Simulation summary

compound & symmetry & theory & result & experimental value \\
\hline
Cr9Ir & C2/m & PBEsol+DMFT & electronic heat capacity coefficient γ 36.80 mJ/(mol K²) & - \\
C40 chromium disilicide (CrSi2) & P6222 & r2SCAN & isochoric heat capacity (50 K) 2.4 J/(mol K); isochoric heat capacity (100 K) 17.7 J/(mol K); isochoric heat capacity (200 K) 47.1 J/(mol K); isochoric heat capacity (298 K) 60.0 J/(mol K); isochoric heat capacity (600 K) 70.8 J/(mol K); isochoric heat capacity (1000 K) 73.2 J/(mol K) & heat capacity = 63.75 J/(mol K) (300 K) \\